r2SCAN with spin–orbit coupling predicts that RbHSO₄ (P2₁/c) has a SOC-induced valence-band spin splitting of 0.00 meV, a VB spin-splitting coefficient α of 0.00 eV Å, a conduction-band spin splitting of 0.00 meV and a spin-splitting coefficient α_CB of 0.00 eV Å.
r2SCAN+rVV10 predicts that MgIrAs (C2/m) has a volume of 17.2 A^3/atom.
r2SCAN+rVV10 predicts that Ir₃AuBi₈ (R-3) has a volume of 25.3 A^3/atom.
DFT (r2SCAN) gives SmRhSn (P-62m) an unscreened Drude plasma energy of 3.31 eV, a minimum unscreened plasma energy over polarizations of 2.73 eV, a lowest plasmon frequency of 14.54 eV, a solar absorptance α_s (opaque) of 49 %, a fraction of daylight transmitted by a 10-nm-thick film of 21 % and an energy width ΔE of the hyperbolic window of 0.00 eV.
DFT (PBEsol) gives Ru₄Ir₅ (I4/mmm) an E_f of -0.03 eV atom⁻¹.
DFT (r2SCAN) gives ScNi₈P₂ (C2/m) a ρλ along the worst axis of 17.3 ×10⁻¹⁶ Ω m².
hybrid DFT (HSE06) predicts that Al on Si's site next to Ge on Si's site in beta-Si3N4 (P63/m) (remark: Al_Si–Ge_Si(-3) has rearranged away from the named sites; some electrons of Al_Si–Ge_Si(-3) may be the host's own) has a metastable trap level E_t − E_v (2-/3-) of 4.02 eV and a metastable trap depth E_c − E_t (2-/3-) of 1.75 eV.
hybrid DFT (HSE06) predicts that boron incorporated on the silicon sublattice neighboring titanium incorporated on the hafnium sublattice in hafnon (HfSiO₄) has a defect magnetic moment μ in the q = 0 state of 1 μB, a defect magnetic moment μ in the q = -1 state of 0 μB, a defect magnetic moment μ in the q = -2 state of 1 μB and a defect magnetic moment μ in the q = -3 state of 2 μB.